r²SCAN shifted to the HSE06 gap gives CuPtWO6 (space group Pc) a theoretical offset of the absorption onset above the band gap of 0.08 eV, an optical absorption edge at 10 μm⁻¹ (direct transitions only) of 2.55 eV, a coefficient of direct absorption for 589 nm light of 0.00 per μm and a theoretical maximum power conversion efficiency of a 0.5 μm thick solar cell from direct absorption of 14.7 %.

DFT-r2SCAN gives FeRuIrGe (space group F4̄3m) a magnetisation μ0M of 0.99 T and a spin polarization at the Fermi level of -62 %.

r²SCAN+U predicts that Na₃Cr₃GeO₈ (space group R3̄m) has a highest spin moment in any atom-centred sphere of 2.45 Bohr magnetons.

DFT-r2SCAN gives Ba₆Hf₃ZrO₁₄ (space group Amm2) a ΔE_mix vs. I4/mmm Ba₃Hf₂O₇ and I4/mmm Ba₃Zr₂O₇ of 0.138 meV/atom.

DFT-r2SCAN gives Li₄TaNb₃O₁₂ (space group R3) a u_rms of Li along c at 298 K of 0.133 Å, an rms vibrational amplitude of lithium in a direction perpendicular to c at 298 K of 0.113 Å, a u_rms of Ta along c at 298 K of 0.055 Å, an rms vibrational amplitude of tantalum in a direction perpendicular to c at 298 K of 0.059 Å, a u_rms of Nb along c at 298 K of 0.057 Å and an rms vibrational amplitude of niobium in a direction perpendicular to c at 298 K of 0.061 Å.

DFT-PBEsol predicts that Cu₃Sb (space group P6₃/mmc) (compare: elements) has a PBEsol band gap of 0.00 eV.

r²SCAN+rVV10 predicts that InSn₄Te₅ (space group Immm) has an imaginary part of the interband dielectric function at 3 eV of 16 and an imaginary part of the interband dielectric function at 5 eV of 2.7.

PET-OMat-S (machine-learned potential) gives HfTiIr₄Zn₂ (space group I4mm) a GH of 68.88 GPa, a Young's modulus E in the Hill approximation of 186.0 GPa, a max. Γ phonon freq. (computed cell) of 299.5 cm-1, a total energy with respect to the P4/mmm configuration with 100% unlike-atom pairs of 39.65 meV/atom and a Poisson's ratio from the Hill-averaged bulk and shear moduli of 0.350.

DFT-r2SCAN gives Li₅SbSe₄ (space group Immm) an energy offset between the first and second valence bands of 1.34 eV.

DFT-r2SCAN predicts that LuAu₃ (space group Pmmn) has a lutetium 5d density of states at the Fermi energy per eV per lutetium atom of 0.56, a lutetium 4f density of states at the Fermi energy per eV per lutetium atom of 0.001 and a gold 5d density of states at the Fermi energy per eV per gold atom of 0.059.

DFT-r2SCAN predicts that a neutral Ga vacancy in NdGaO3 (space group Pnma) (Ga-rich) has a formation energy before relaxation of 10.63 eV and a net magnetic moment change without the 4f contribution of 1 Bohr magnetons.

r²SCAN+rVV10 predicts that H₅As₃O₁₀ (space group P1̄) has an elastic stiffness constant C44 of 24.7 GPa, an elastic stiffness constant C55 of 30.0 GPa, an elastic stiffness constant C66 of 22.0 GPa, an elastic stiffness constant C14 of 13.1 GPa, an elastic stiffness constant C15 of -6.0 GPa and an elastic stiffness constant C16 of 0.4 GPa.

DFT-HSE06 predicts that CsMgAlP₂ (space group Cccm) has a formation energy per atom of -0.79 eV/atom.

DFT-r2SCAN gives La₃Mg₂Ag₃In (space group Amm2) an electron-phonon resistivity at 300 K of 88.0 μΩ cm.

DFT-r2SCAN gives Ti₂Bi (space group I4/mmm) (+3% equibiaxial strain in (100), other strain components zero) a min. optical phonon freq. at Γ (imag. as negative) of 69.48 cm-1.

HSE06 with spin–orbit coupling predicts that holes in Zn₂Si₂As₃P (space group C2) has a maximum power factor per unit relaxation time (PF/τ) for Seebeck magnitudes ≥ 100 μV/K at 300 K of 8.4 ×10¹⁰ W/(m K² s) and a maximum power factor per unit relaxation time (PF/τ) for Seebeck magnitudes ≥ 100 μV/K at 600 K of 36 ×10¹⁰ W/(m K² s).

DFT-HSE06 predicts that MgSnAsP (space group Cc) has a net magnetic moment μ of 0.00 μ_B/atom.

DFT-r2SCAN gives NbMn4Al (space group F-43m) a highest spin moment in any atom-centred sphere of 2.33 Bohr magnetons and a relative energy of the lowest-lying non-altermagnetic spin structure (lowest altermagnet taken as zero) of -52 meV per magnetic atom.

r²SCAN shifted to the HSE06 gap gives Gd₂UO₆ (space group Immm) a refractive index n along [100] at λ = 589 nm of 2.39, a b-axis refractive index at 589 nm of 2.37 and a refractive index along the c axis at 589 nm of 2.42.

DFT-r2SCAN gives Bi₂NpO₆ (space group Pnnm) a valence-band separation Ev1 − Ev2 within the VBM spin channel of 0.00 eV and an E_VBM − E_VBM(opposite spin) of 0.28 eV.

r²SCAN+U predicts that BaV(SO₄)₂ (space group R3̄) (temperature: 300 K) has a phononic part of the thermal conductivity for heat flow along the crystallographic a axis of 3.3 W m⁻¹ K⁻¹, a lattice contribution to the b-axis thermal conductivity of 3.3 W m⁻¹ K⁻¹ and a κ_lat (c axis) of 2.4 W m⁻¹ K⁻¹.

DFT-r2SCAN predicts that BaAu₃Tl₃ (space group Pmmn) (remark: doubtful: two programs disagree under PBEsol) has an a of 4.730 Å and a b-axis length of 8.293 Å.

DFT-HSE06 gives CaMg(CO₃)₂ (space group P4̄n2) a theoretical E_gap of 6.35 eV.

rSCAN predicts that Mg₄ScSe₅ (space group I4/mmm) has a density of states N(E) averaged over approximately EF ± 0.2 eV of 0.234 states/eV per atom.

r²SCAN shifted to the HSE06 gap predicts that Ca₂AgO₃ (space group C2/m) has a b-axis refractive index at 589 nm of 0.74, a refractive index n for 589 nm light polarised at 34° to the c axis of 1.96 and a refractive index for 589 nm light polarised at an angle of 22° to the a-axis of 2.56.

r²SCAN+U+rVV10 predicts that RbTl₃Mn₂Cl₉ (space group P3̄m1) has a transport spin polarization Pt of 100 %.

r²SCAN+rVV10 gives a-Si₀.₅₆Ge₀.₄₄O₂ (remark: a learned potential made the glass; the cells have voids) a κ_min (Cahill-Pohl, 300 K) of 0.85 W m⁻¹ K⁻¹, a high-temperature amorphous limit of thermal conductivity (Cahill–Pohl) of 0.93 W m⁻¹ K⁻¹, a longitudinal wave velocity of 4.70 km s⁻¹ and a shear-wave velocity VS of 2.82 km s⁻¹.

r²SCAN+rVV10 gives Rb₂CuAuBr₆ (space group I4/mmm) a formation energy per atom of -1.02 eV/atom.

mBEEF gives Ga₃P₂As (space group Immm) a density of states N(E) averaged over approximately EF ± 0.2 eV of 0.496 states/eV per atom.

DFT-r2SCAN gives Na₃VO₄·3H₂O (space group R3) (temperature: 300 K) a phonon frequency at which cumulative κ_lat reaches 50% of the total of 68 cm-1 and a phonon frequency at which cumulative κ_lat reaches 90% of the total of 174 cm-1.

r²SCAN with spin–orbit coupling predicts that holes in Li3BP2O8 (space group P-1) (remark: The holes are so heavy that they may hop rather than move in bands, which the calculation assumes) has a maximum PF/τ at 300 K of 6.6 ×10¹⁰ W/(m K² s), a maximum PF/τ at 600 K of 7.4 ×10¹⁰ W/(m K² s) and a maximum PF/τ at 900 K of 7.3 ×10¹⁰ W/(m K² s).

r²SCAN+rVV10 gives Zn₈Se₇S (space group F4̄3m) a shear modulus G of 30 GPa and a Young's modulus of elasticity of 79 GPa.